[DFT (r2SCAN)] B20 RuGe [P2₁3, cubic]: average vibrational frequency of the ruthenium atoms = 189 cm^-1, average vibrational frequency of the germanium atoms = 197 cm^-1
[r2SCAN+rVV10] CuNi(CN)4 [Cmcm]: average vibrational frequency of the copper atoms = 203 cm^-1, average vibrational frequency of the nickel atoms = 264 cm^-1, average vibrational frequency of the carbon atoms = 716 cm^-1, average vibrational frequency of the nitrogen atoms = 576 cm^-1
[DFT (r2SCAN)] Ru₇B₃ [P6₃mc, hexagonal]: average vibrational frequency of the ruthenium atoms = 176 cm^-1, average vibrational frequency of the boron atoms = 499 cm^-1
[DFT (r2SCAN)] SrGaSn [P6₃/mmc, hexagonal]: average vibrational frequency of the strontium atoms = 106 cm^-1, average vibrational frequency of the gallium atoms = 136 cm^-1, average vibrational frequency of the tin atoms = 107 cm^-1
[r2SCAN+U] Sr₂FeUO₆ [P2₁/c, monoclinic]: average vibrational frequency of the strontium atoms = 129 cm^-1, average vibrational frequency of the iron atoms = 196 cm^-1, average vibrational frequency of the uranium atoms = 172 cm^-1, average vibrational frequency of the oxygen atoms = 358 cm^-1
[r2SCAN+U] NiPdV₂O₈ [P3̄m1, trigonal]: average vibrational frequency of the nickel atoms = 213 cm^-1, average vibrational frequency of the palladium atoms = 266 cm^-1, average vibrational frequency of the vanadium atoms = 396 cm^-1, average vibrational frequency of the oxygen atoms = 446 cm^-1
[r2SCAN+rVV10] MgCdSn₂P₄ [I4̄, tetragonal]: average vibrational frequency of the magnesium atoms = 250 cm^-1, average vibrational frequency of the cadmium atoms = 98 cm^-1, average vibrational frequency of the tin atoms = 136 cm^-1, average vibrational frequency of the phosphorus atoms = 281 cm^-1
[DFT (r2SCAN)] KLiTmF₅ [P2₁/c, monoclinic]: average vibrational frequency of the potassium atoms = 148 cm^-1, average vibrational frequency of the lithium atoms = 418 cm^-1, average vibrational frequency of the thulium atoms = 145 cm^-1, average vibrational frequency of the fluorine atoms = 282 cm^-1
[DFT (r2SCAN)] LiHoP₄O₁₂ (lithium holmium tetraphosphate) [C2/c, monoclinic]: average vibrational frequency of the lithium atoms = 389 cm^-1, average vibrational frequency of the holmium atoms = 127 cm^-1, average vibrational frequency of the phosphorus atoms = 646 cm^-1, average vibrational frequency of the oxygen atoms = 538 cm^-1
[DFT (r2SCAN)] Nb₅B₆ [Cmmm, orthorhombic]: average vibrational frequency of the niobium atoms = 232 cm^-1, average vibrational frequency of the boron atoms = 574 cm^-1
[DFT (r2SCAN)] CdBeS₂ [P4̄m2, tetragonal]: average vibrational frequency of the cadmium atoms = 107 cm^-1, average vibrational frequency of the beryllium atoms = 430 cm^-1, average vibrational frequency of the sulfur atoms = 267 cm^-1
[r2SCAN+rVV10] Ba₂AuP [Fm3̄m, cubic]: average vibrational frequency of the barium atoms = 77 cm^-1, average vibrational frequency of the gold atoms = 49 cm^-1, average vibrational frequency of the phosphorus atoms = 164 cm^-1